Simulation summary

Formula  Symmetry  Case  measured  Theory  Remark  Result
tetragonal CrAu₆Zn  #123  -  -  DFT (r2SCAN)  -  states at the Fermi level 0.34 per eV per atom
amorphous arsenic-antimony-tellurium-selenium (21 at.% As, 29 at.% Sb, 18 at.% Te and 32 at.% Se)  -  -  -  DFT (r2SCAN)  a learned potential made the glass  static dielectric constant 24.314
trigonal Li₂Ti₇Nb₆O₃₀  #143  -3% uniaxial deformation along [11̄00]  -  DFT (PBEsol)  doubtful: the cell isn't fully relaxed  volume 12 Å³ per atom
isokite (CaMg(PO₄)F)  -  -  -  DFT (r2SCAN)  -  elastic constant (C46) 24.0 GPa
monoclinic Hf₄Zn₂Al₅  #10  -  -  DFT (r2SCAN)  -  plasma frequency 2.95 eV; rms Fermi velocity 3.78 ×10⁵ m/s; resistivity times mean free path 23.1 ×10⁻¹⁶ Ω m²; lowest plasma frequency 2.20 eV; highest plasma frequency 3.70 eV; resistivity times mean free path along best axis 15.0 ×10⁻¹⁶ Ω m²
lucabindiite (KAs₄O₆Cl)  -  -  -  r²SCAN and r²SCAN+rVV10  -  highest polar longitudinal frequency 730 cm-1
trigonal BaMg₂Bi₂(0001) on top of tetragonal Ba₂SnO₄(001)  -  -  -  r²SCAN+rVV10 with HSE06 band edges  -  valence offset (film less substrate) 3.78 eV; conduction offset (film less substrate) -0.0753 eV
trigonal ordered HgSe₀.₂S₀.₈  #156  -  -  r²SCAN+rVV10  -  electrons per atom (filled shells, Hg 5d) 10; band centre from the Fermi level (filled shells, Hg 5d) -6.72 eV; electrons per atom (filled shells, Se 4p) 5.0; band centre from the Fermi level (filled shells, Se 4p) -2.59 eV; electrons per atom (filled shells, S 3p) 5.0; band centre from the Fermi level (filled shells, S 3p) -3.01 eV
MgHg3Te4  Pmn21  -  -  r²SCAN+rVV10 and r²SCAN  -  elastic constant (C11) 58.8 GPa; elastic constant (C12) 35.8 GPa; elastic constant (C13) 28.5 GPa; elastic constant (C22) 58.7 GPa; elastic constant (C23) 28.4 GPa; elastic constant (C33) 72.0 GPa
TaIr₃/CdZnTe₂(110) metal-semiconductor junction  -  -  -  r²SCAN with HSE06 band edges  this method failed its lab check  electron barrier 1.01 eV; hole barrier 0.47 eV
Ca2YbCu2O4Cl2  I4/mmm  -  -  r²SCAN+U  -  mean Bader basin volume (Ca) 12.5 Å³; mean Bader basin volume (Yb) 12.5 Å³; mean Bader basin volume (Cu) 10.0 Å³; mean Bader basin volume (O) 11.8 Å³; mean Bader basin volume (Cl) 27.1 Å³
junction between InₓAl₁₋ₓP (x = 0.375) and AlAs on a (001) AlAs₀.₆₈₇₅Sb₀.₃₁₂₅ substrate  -  -  -  HSE06+SOC  -  electron barrier from the first layer into the second 0.094 eV; hole barrier from the first layer into the second -0.173 eV; calculated first layer's gap 1.821 eV; calculated second layer's gap 1.741 eV
orthorhombic CuAsO₃  #51  -  -  r²SCAN+rVV10  -  net magnetic moment 0.0 μB per atom
tetragonal PbF₄  #139  -  -  r²SCAN+rVV10  -  rms displacement at 298 K (Pb, c) 0.114 Å; rms displacement at 298 K (Pb, perpendicular to c) 0.084 Å; rms displacement at 298 K (F, c) 0.150 Å; rms displacement at 298 K (F, perpendicular to c) 0.147 Å
Cs5IBr4  I4/mmm  -  -  r²SCAN+rVV10  -  hole mass (in the ab plane) 1.1 m_e
Rh5Pt2  I4/mmm  -  -  DFT (r2SCAN)  -  volume 14 Å³ per atom
monoclinic Na₃Nd₂PaTe₆  #12  -  -  r²SCAN+rVV10  -  net moment without 4f moments 1.77 μB per formula unit; magnetisation without 4f moments 0.053 T; spin polarisation at Fermi level percent without 4f moments 68
triclinic Li₅PtO₄  #2  -  -  DFT (r2SCAN)  -  nearest neighbours (Li–O) 1.92 Å; nearest neighbours (Pt–O) 1.98 Å
cubic Co₂₁In₂B₆  #225  -  -  DFT (r2SCAN)  metallic, and in good metals electrons carry most of the heat  bulk over shear modulus 2.84; longitudinal sound speed 5.85 km/s; transverse sound speed 2.86 km/s; mean sound speed 3.22 km/s; Debye temperature 443 K; minimum lattice thermal conductivity 1.4 W/(m K)
Hg3ZnSe3Te  Pm  -  -  Stillinger-Weber (force field)  -  lowest optical phonon at the zone centre (negative if imaginary) 48.33 cm⁻¹
monoclinic Na₂Pb₃US₆  #12  -  -  r²SCAN+rVV10  -  electron mass (along b) 5.0 m_e; electron mass (at 3° from the normal to the bc plane) 15 m_e; electron mass (at 3° from c) 35 m_e
(001)-oriented tetragonal Sr₂FeO₃Br surface  #129  terminated by Br over Sr, from the bulk band edges  -  hybrid DFT (HSE06)  -  surface electron affinity 3.3 eV
monoclinic InSbSe  #8  S substituting for Se, 2a site (0.42, 0, 0.74), most favorable growth conditions for the defect  -  r²SCAN+rVV10 with HSE06 band edges  -  formation energy with Fermi level at valence band top (charge 0) 0.07 eV
orthorhombic FeCoMn  #62  -  -  hybrid DFT (HSE06)  -  volume 10 Å³ per atom
spinel Ag₂MoO₄  -  -  density = 6.18 g/cm³  DFT (r2SCAN)  -  energy above hull 0.0 meV/atom; cohesive energy 4.56 eV/atom; density 6.21 g/cm³
CsCdMnCl6  C2  -  -  r²SCAN+U+rVV10  -  electron density of states mass 6.4 m_e; effective density of conduction states at 300 K 4e+20 per cm³; distance to the next conduction band of its spin 3.79 eV; distance to the conduction bottom of the other spin 2.50 eV; hole mass 12 m_e; hole density of states mass 7.7 m_e
Ruddlesden-Popper Ca₃Ti₂O₇(100) on top of cubic Ge(100)  -  -  -  r²SCAN+rVV10 with HSE06 band edges  -  valence offset (film less substrate) -3.85 eV; conduction offset (film less substrate) -0.489 eV
Ga2AlNP2  P3m1  +2% biaxial strain in the (0001) plane  -  DFT (PBEsol)  -  lowest optical phonon at the zone centre (negative if imaginary) 72.76 cm⁻¹
YZn9In2  R-3m  -  -  DFT (r2SCAN)  -  plasma frequency 5.29 eV; rms Fermi velocity 7.68 ×10⁵ m/s; resistivity times mean free path 14.4 ×10⁻¹⁶ Ω m²; lowest plasma frequency 4.47 eV; highest plasma frequency 5.66 eV; resistivity times mean free path along best axis 12.5 ×10⁻¹⁶ Ω m²
monoclinic SnGe₅Se₃Te₃  #8  -  -  DFT (r2SCAN)  -  lattice constant a 14.81 Å; lattice constant b 4.108 Å; lattice constant c 12.00 Å; β of the conventional cell 118.4 °
monoclinic Pb₂CrO₄(TeO₃)  #14  -  -  DFT (r2SCAN)  -  electron density of states mass 17 m_e; effective density of conduction states at 300 K 1.8e+21 per cm³; distance to the next conduction band 0.00 eV; hole mass 1.6 m_e; hole density of states mass 1.8 m_e; effective density of valence states at 300 K 5.8e+19 per cm³
CaLaNi2  R3m  -  -  r²SCAN+rVV10  -  log moment slope with log volume -0.65; hydrostatic bulk modulus 35.4 GPa